Calculated properties

r2SCAN + spin-orbit coupling predicts that triclinic Sn₂P₂O₇ has a valence spin splitting of 0.00 meV, a valence spin splitting coefficient α of 0.00 eV Å, a conduction spin splitting of 0.00 meV and a conduction spin splitting coefficient α of 0.00 eV Å.

r2SCAN + spin-orbit coupling predicts that RbCu₃Se₂ (P-3m1, no. 164) has a valence spin splitting of 0.00 meV, a valence spin splitting coefficient α of 0.00 eV Å, a conduction spin splitting of 0.00 meV and a conduction spin splitting coefficient α of 0.00 eV Å.

r2SCAN + spin-orbit coupling predicts that Na2ZnSi3O8 (P21) has a valence spin splitting of 0.00 meV and a conduction spin splitting of 0.00 meV.

r2SCAN + spin-orbit coupling gives Cd₂Ge₃O₈ (C2/m, no. 12) a valence spin splitting of 0.00 meV, a valence spin splitting coefficient α of 0.00 eV Å, a conduction spin splitting of 0.00 meV and a conduction spin splitting coefficient α of 0.00 eV Å.

r2SCAN + spin-orbit coupling gives SrCaSn₂Te₄ (P2/m, no. 10) a valence spin splitting of 0.00 meV, a valence spin splitting coefficient α of 0.00 eV Å, a conduction spin splitting of 0.00 meV and a conduction spin splitting coefficient α of 0.00 eV Å.

r2SCAN + spin-orbit coupling gives Na₄Rh₃IrS₈ (R-3m, no. 166) a valence spin splitting of 0.00 meV, a valence spin splitting coefficient α of 0.00 eV Å, a conduction spin splitting of 0.00 meV and a conduction spin splitting coefficient α of 0.00 eV Å.

r2SCAN + spin-orbit coupling predicts that ZnS (P3m1, no. 156) has a valence spin splitting of 0.00 meV and a conduction spin splitting of 0.00 meV.

r2SCAN + spin-orbit coupling gives K₂CaNb₂O₇ (I4/mmm, no. 139) a valence spin splitting of 0.00 meV, a valence spin splitting coefficient α of 0.00 eV Å, a conduction spin splitting of 0.00 meV and a conduction spin splitting coefficient α of 0.00 eV Å.

r2SCAN + spin-orbit coupling predicts that Sr₂InGaTe₅ (Cmc2₁, no. 36) has a valence spin splitting of 0.00 meV, a conduction spin splitting of 22 meV and a conduction spin splitting coefficient α of 0.72 eV Å.

r2SCAN + spin-orbit coupling gives C8H10F3N3O3 (P-1) a valence spin splitting of 0.00 meV, a valence spin splitting coefficient α of 0.00 eV Å, a conduction spin splitting of 0.00 meV and a conduction spin splitting coefficient α of 0.00 eV Å.

r2SCAN + spin-orbit coupling predicts that ZrGeTeSe₃ (Cmc2₁, no. 36) has a valence spin splitting of 5 meV, a valence spin splitting coefficient α of 0.18 eV Å and a conduction spin splitting of 0.00 meV.

r2SCAN + spin-orbit coupling predicts that NaBi₂Cl₇ (P-1, no. 2) has a valence spin splitting of 0.00 meV, a valence spin splitting coefficient α of 0.00 eV Å, a conduction spin splitting of 0.00 meV and a conduction spin splitting coefficient α of 0.00 eV Å.

r2SCAN + spin-orbit coupling gives Ba₅Sb₂OSe (P4/mmm, no. 123) a valence spin splitting of 0.00 meV, a valence spin splitting coefficient α of 0.00 eV Å, a conduction spin splitting of 0.00 meV and a conduction spin splitting coefficient α of 0.00 eV Å.

r2SCAN + spin-orbit coupling predicts that NaAgAs₂O₆ (C2/c, no. 15) has a valence spin splitting of 0.00 meV, a valence spin splitting coefficient α of 0.00 eV Å, a conduction spin splitting of 0.00 meV and a conduction spin splitting coefficient α of 0.00 eV Å.

r2SCAN + spin-orbit coupling predicts that Na₃PdRh₃O₈ (R-3m, no. 166) has a valence spin splitting of 0.00 meV, a valence spin splitting coefficient α of 0.00 eV Å, a conduction spin splitting of 0.00 meV and a conduction spin splitting coefficient α of 0.00 eV Å.

r2SCAN + spin-orbit coupling predicts that C₁₀H₁₁ClO₂ (P-1, no. 2) has a valence spin splitting of 0.00 meV, a valence spin splitting coefficient α of 0.00 eV Å, a conduction spin splitting of 0.00 meV and a conduction spin splitting coefficient α of 0.00 eV Å.